Simulation summary

When Cs2Sn2O3 in I213 is calculated with r2SCAN+rVV10, the Sn–O nearest-neighbor distance is 2.05 Å and the Cs–O nearest-neighbor distance is 3.16 Å.
We ran r²SCAN on tetragonal ordered Sr0.5Ca0.5RhN in #115 and found that its real relative permittivity (n² − k²) at 633 nm is -3.2 and its Im(ε) at 633 nm is 4.9.
We ran r²SCAN on the (110) surface of cubic Mg2MoO4 in #227 and found that its γ_surf is 1.31 J/m^2.
When La2Co5Zn12 in R-3m is calculated with r²SCAN, the ρλ product along the least favorable axis is 26.5 ×10⁻¹⁶ Ω m² and the transport spin polarization Pt is 74 %.
We ran r2SCAN+rVV10 on monoclinic Tb3NTe3 in #14 and found that its elastic stiffness constant C44 is 27.0 GPa, its elastic stiffness constant C55 is 26.8 GPa, its elastic stiffness constant C66 is 21.9 GPa, its elastic stiffness constant C15 is -4.6 GPa, its elastic stiffness constant C25 is -3.5 GPa and its elastic stiffness constant C35 is -6.8 GPa.
We ran r²SCAN on orthorhombic Na2GeO3 in #36 and found that its D_calc is 3.36 g/cm³, its energy above the convex hull of competing phases is -60 meV per atom and its atomization energy per atom is 4.37 eV/atom. When it is measured, the density is 3.31 g/cm³ (295 K).
We ran rVV10 on triclinic C2H7N3O2 in #2 (at 3 GPa) (remark: without LO-TO splitting) and found that its highest optical phonon frequency at Γ is 3184 cm-1.
We ran r²SCAN on rhombohedral IrNiSi4 in #166 and found that its V/N is 14.2 A^3/atom.
We ran r²SCAN on Ta3Cu in Cmmm and found that its Ta–Cu nearest-neighbor distance is 2.68 Å and its minimum Ta–Ta interatomic distance is 2.77 Å.
We ran r2SCAN+rVV10 on monoclinic Cs2BiHgI6 in #14 and found that its bulk elastic modulus is 18 GPa.
When substitutional Li on the Sr site in NaCl-type SrS (in the growth that favours it most) is calculated with r2SCAN+rVV10 with HSE06 band edges, the formation energy at the VBM for charge state +1 is 1.63 eV, the formation energy at the VBM for charge state 0 is 1.66 eV and the formation energy at the VBM for charge state -1 is 2.29 eV.
We ran HSE06 on P on Si's site in gamma-Y2Si2O7 in P21/c and found that its (−1/+1) level relative to the valence band maximum is 5.28 eV, its (−1/+1) level's depth below the conduction band minimum is 1.45 eV, its (−3/−1) level relative to the valence band maximum is 6.44 eV and its (−3/−1) level's depth below the conduction band minimum is 0.29 eV.
When orthorhombic Ba3InSb3 in #64 is calculated with r2SCAN+rVV10, the electric field gradient Vzz at In is -4.01 ×10²¹ V/m², the ηQ(In) is 0.69, the In quadrupolar coupling constant CQ (absolute value) is 74.9 MHz and the position of the highest-frequency peak in the indium NQR spectrum is 12.0 MHz.
When Ca3MgBr8 in R-3m is calculated with r2SCAN+rVV10, the exfoliation energy per unit area is 10.2 meV/Å², the E_exfoliation is 50 meV per atom, the monolayer IP is 7.91 eV, the monolayer electron affinity is 2.77 eV and the out-of-plane distance between a layer's outermost nuclei is 3.20 Å.
When hexagonal CoCN2 in #194 (-3% biaxial strain in the (0001) plane, other dimensions held) is calculated with PBEsol+DMFT, the long-time d-shell moment in the paramagnet (maximum over sites) is 0.274 μB, the largest equal-time local magnetic moment of any d shell is 1.314 μB and the quasi-particle mass in units of the bare band mass is 1.560.
When the (101) surface of MnCoGe2 in P21 is calculated with r²SCAN, the γ_surf is 0.83 J/m^2.
When tetragonal LiAg3Br4 in #121 is calculated with r2SCAN+rVV10, the silver 4d occupation number per atom is 9.9, the VBM-referenced center of mass of the occupied Ag 4d partial DOS is -2.18 eV, the bromine 4p occupation number per atom is 5.6 and the VBM-referenced center of mass of the occupied Br 4p partial DOS is -2.66 eV.
When orthorhombic HfTi2N2 in #71 is calculated with Eliashberg theory (on r2SCAN's linear response, with PBEsol's spin-orbit correction), the r2SCAN electronic specific heat coefficient γ, including any spin-orbit correction is 6.38 mJ/(mol K²), the Tc (anisotropic Eliashberg, r2SCAN, any SOC correction included) is 0.3 K, the electron-phonon coupling strength is 0.37, the Tc (isotropic Migdal–Eliashberg) is 0.3 K, the clean-limit London penetration depth (r2SCAN, with any spin-orbit correction) is 57 nm and the coherence length ξ of the defect-free superconductor from r2SCAN, with any correction for spin-orbit interaction is 1627 nm.
We ran r²SCAN on La2YB10O19 in C2 and found that its bulk modulus B is 109 GPa.
When positive charge carriers (holes) in orthorhombic SrSeO3 in #62 is calculated with HSE06 + spin-orbit coupling, the thermopower at 300 K for a doping level of 1e+18 cm⁻³ is 721 μV/K, the thermopower at 300 K for a doping level of 1e+19 cm⁻³ is 522 μV/K, the thermopower at 300 K for a doping level of 1e+20 cm⁻³ is 324 μV/K and the thermopower at 300 K for a doping level of 1e+21 cm⁻³ is 132 μV/K.
When orthorhombic ordered Sn0.5Ge0.5S in #26 (1 + 1 superlattice) is calculated with rev-vdW-DF2, the hole effective mass mh* harmonically averaged over directions is 0.785 m0.
When Ba vacancy in LiBaAs in P-6m2 is calculated with HSE06 (remark: further charges may be stable), the (−2/+2) level relative to the valence band maximum is 0.15 eV and the (−2/+2) level's depth below the conduction band minimum is 1.07 eV.
We ran r²SCAN on monoclinic ordered Hf0.5Zr0.5PdSn in #6 and found that its energy above the convex hull is 0.0 meV per atom, its atomization energy per atom is 5.28 eV/atom, its D_calc is 9.38 g/cm³ and its E_form (SOC) is -0.818 eV/atom.
We ran r²SCAN on La2Ni2Cu3 in C2/m and found that its La 5d PDOS at EF (states/eV/La atom) is 0.55, its La 4f PDOS at EF (states/eV/La atom) is 0.055, its Ni 3d PDOS at EF (states/eV/Ni atom) is 0.32 and its Cu 3d PDOS at EF (states/eV/Cu atom) is 0.085.